Crystal	Space group	Case	Theory	Result
CaAg0.75Pt0.25Sb	Pnma, orthorhombic	random mixed crystal	DFT-r2SCAN	average Ag–Sb bond length 2.80 Å; average Pt–Sb bond length 2.68 Å
Y2Cu2S5	P42/m, tetragonal	-	DFT-r2SCAN	frequency of the lowest Γ-point optical mode (negative values denote imaginary frequencies) 32.91 cm^-1
Sc6GeS5	C2/m, monoclinic	-	DFT-r2SCAN	per-atom electron population of the occupied Sc(3d) states 1.9; band center ε_3d − EF of occupied Sc states -3.50 eV; per-atom electron population of the occupied Ge(4s) states 1.4; band center ε_4s − EF of occupied Ge states -9.16 eV; per-atom electron population of the occupied Ge(4p) states 3.4; band center ε_4p − EF of occupied Ge states -2.45 eV
In2S	Cmcm, orthorhombic	-4.5% (001) biaxial strain, out-of-plane dimension fixed	PET-OMat-S (machine-learned potential)	strain-induced change in total energy 31.07 meV atom⁻¹; half-trace of the in-plane stress tensor (compression negative) -5.067 GPa